Calculated properties

monoclinic RbZr4Cl5 (P2/c) / r2SCAN+rVV10, for its lowest face / γ_s: 0.11 J m⁻² / work function: 3.92 eV